First-principles data

## PoSbBr (P3m1), sheet, 4 layers
DFT-LDA results
remark: doubtful
work function: 6.70 eV

## Ni2P (P-62m), (11-21) surface, ending in 2 P over 2 Ni
r2SCAN meta-GGA results
work function: 4.97 eV

## La3Sn4 (No. 63), (0 0 1) facet
r2SCAN meta-GGA results
work function: 3.65 eV

## MgZn2Al2 (No. 139), (1 0 0) facet, thickness t = 7.7 Å
r2SCAN meta-GGA results
remark: doubtful
work function: 4.13 eV

## WSi (P4/nmm), (103) surface
r2SCAN meta-GGA results
work function: 4.50 eV

## Ba2Pd5In4 (No. 69), (1 1 1) facet, half a plane of Pd termination above Ba
r2SCAN meta-GGA results
work function: 2.87 eV

## Mn2Cu (No. 70), (0 0 1) facet
r2SCAN meta-GGA results
work function: 4.73 eV

## Zr6PtSb2 (No. 189), (0001) facet, Zr3Pt termination above Zr3Sb2
r2SCAN meta-GGA results
work function: 3.50 eV